DFT results

1. SnSc4Te7 (#164): r2SCAN+rVV10 (remark: doubtful: two programs disagree under rev-vdW-DF2) lattice constant c 24.17 Å
2. copper zinc germanium sulfide (#40), (001)-plane biaxial strain: -2%: HSE (remark: doubtful: the cell may not be fully relaxed) lattice constant c 11.01 Å, density 4.312 g/cm³, mean distance to the nearest neighbour 2.264 Å, shortest distance from Ge to its first shell of neighbours 2.195 Å, longest distance from Ge to its first shell of neighbours 2.293 Å, strain normal to the (001) plane 4.384 % [experiment: unstrained Cu2ZnGeS4 (orthorhombic wurtz-stannite, Pmn21): density 4.35 g/cm³ (calculated from X-ray cell)]
3. TaW7 (P4/mmm), +2% biaxial strain in the (100) plane: r²SCAN lattice constant c 6.501 Å, density 18.42 g/cm³, mean distance to the nearest neighbour 2.742 Å, shortest distance from Ta to its first shell of neighbours 2.759 Å, longest distance from Ta to its first shell of neighbours 2.823 Å, strain normal to the (100) plane -1.663 %